{"formula": "As2NbTi2", "sg": "P4/mbm", "xc": "r2SCAN meta-GGA", "average interband contribution to Im(ε) in the 800–2500 nm range": 41}
{"formula": "AuBa4Ir", "sg": "I4/mcm", "xc": "r2SCAN meta-GGA", "average interband contribution to Im(ε) in the 800–2500 nm range": 28}
{"formula": "IrLa4SeTe2", "sg": "P2/m", "xc": "r2SCAN+rVV10", "average interband contribution to Im(ε) in the 800–2500 nm range": 11}
{"formula": "CuLaSi", "sg": "P6_3/mmc", "xc": "r2SCAN meta-GGA", "average interband contribution to Im(ε) in the 800–2500 nm range": 26}
{"formula": "Sc2Zn8Zr", "sg": "Immm", "xc": "r2SCAN meta-GGA", "average interband contribution to Im(ε) in the 800–2500 nm range": 38}
{"formula": "Ge3Ir4TaY2", "sg": "P-4m2", "xc": "r2SCAN meta-GGA", "average interband contribution to Im(ε) in the 800–2500 nm range": 25}
{"formula": "Ag5Ga2", "sg": "C2/c", "xc": "r2SCAN meta-GGA", "average interband contribution to Im(ε) in the 800–2500 nm range": 51}
{"formula": "Mg14NiZn", "sg": "P-6m2", "xc": "r2SCAN meta-GGA", "average interband contribution to Im(ε) in the 800–2500 nm range": 67}